Computed values

Within HISS, orthorhombic Cs2K2NaLi3Te4 [Fmm2, No. 42] (remark: doubtful: it includes the strain energy of another functional's geometry) is found to have an energy of mixing from CsKNa2Te2 and CsKLi2Te2 in the P4mm structure of 10.06 meV/atom.